Crystal	Space group	Functional	Remark	Alloy formation enthalpy from the R$\bar{3}$m parent compounds Zn$_{3}$Ga$_{5}$ and Zn$_{3}$Al$_{5}$ [meV atom⁻¹]
rhombohedral Zn$_{3}$Al$_{4}$Ga	R$\bar{3}$m, no. 166	HISS	doubtful: the cell and its end members may not have kept one structure	-1.811